First-principles data

Within PBEsol, CrNb5 (Cmmm) (-1.2% biaxial strain in the (010) plane) (remark: without LO-TO splitting) is found to have a highest Γ-point phonon frequency of 250 cm⁻¹.
Cl8Mn2Pd (C2/m) was studied in r2SCAN+U+rVV10, where its EFG tensor eigenvalue V_zz for Mn equals -1.31 ×10²¹ V/m², its EFG asymmetry parameter η at the Mn site equals 0.42, its size of the Mn NMR quadrupolar coupling C_Q equals 10.5 MHz and its Mn NQR frequency ν_NQR (highest line) equals 3.04 MHz.
Within r2SCAN+rVV10, the (100) surface of Cs2TlBr5 (Pnma) (ending in Cs over 3 Br, from the bulk band edges) is found to have a surface IP of 6.03 eV.
Ge2PbSr2 (Cmmm) was studied in r2SCAN, where its EFG tensor eigenvalue V_zz for Sr equals 2.16 ×10²¹ V/m², its EFG asymmetry parameter η at the Sr site equals 0.78, its size of the Sr NMR quadrupolar coupling C_Q equals 16.0 MHz, its Sr NQR frequency ν_NQR (highest line) equals 2.52 MHz, its EFG tensor eigenvalue V_zz for Pb equals -52.1 ×10²¹ V/m² and its EFG asymmetry parameter η at the Pb site equals 0.85.
RuHCl6 (C2/m) was studied in r2SCAN+rVV10 shifted to the HSE06 gap, where its zero-frequency electronic refractive index equals 2.52, its electronic dielectric constant equals 6.37, its real refractive index (589 nm) equals 3.48, its long-wavelength birefringence equals 0.453, its optical birefringence at 589 nm equals 1.463 and its direct optical absorption onset E_onset at 1 μm⁻¹ equals 1.69 eV.
Within r2SCAN, InPd3Ti (C2/m) is found to have an E_form of -0.60 eV per atom.
the (110) BaCa3Ge2 surface (Pmc21) (8.6 Å film) was studied in r2SCAN, where its surface IP equals 2.41 eV.
Within HSE06, O4SnV (Cmmm) is found to have a calculated minimum direct band gap of 2.84 eV and a bandgap calculated with spin–orbit coupling (SOC) of 2.74 eV.
MgMn2O12V4 (C2) was studied in r2SCAN+U shifted to the HSE06 gap, where its zero-frequency electronic refractive index equals 2.14, its electronic dielectric constant equals 4.58, its real refractive index (589 nm) equals 2.34, its long-wavelength birefringence equals 0.062, its optical birefringence at 589 nm equals 0.184 and its direct optical absorption onset E_onset at 1 μm⁻¹ equals 2.29 eV.
In4GeSe4 (Pa-3) was studied in HSE06, where its total magnetic moment per atom equals 0.00 μB per atom.
Within MS-PBEl, In3AlS6 (R3) is found to have a calculated bandgap of 1.28 eV.
La3Ni2Si3 (Cmcm) was studied in r2SCAN, where its total magnetic moment per atom equals 0.00 μB per atom.